crystal, symmetry, case, theory, remark, result
β-Y2Si2O7, -, Ni-on-Y substitution (Ni(Y)), r2SCAN with HSE06 band edges, -, (2−/3−) triple acceptor level above the valence band 6.57 eV
ZnSb2O4, "P42/mbc, #135", Te-on-Sb substitution (Te(Sb)), DD-RSH-CAM, further charges may be stable, (+/−) transition level above the valence band 3.39 eV; (+/−) transition level below the conduction band 0.96 eV; (−/3−) transition level above the valence band 3.85 eV; (−/3−) transition level below the conduction band 0.50 eV
ThNF, R-3m, C on N's site, DD-RSH-CAM, -, (+/0) donor level above the valence band 0.78 eV; (+/0) donor level below the conduction band 3.15 eV; (0/−) acceptor level above the valence band 1.19 eV; (0/−) acceptor level below the conduction band 2.75 eV
MgSn2O3, "Pnma, #62", Co-on-Mg substitution (Co(Mg)), r2SCAN with HSE06 band edges, -, (0/−) acceptor level above the valence band 1.49 eV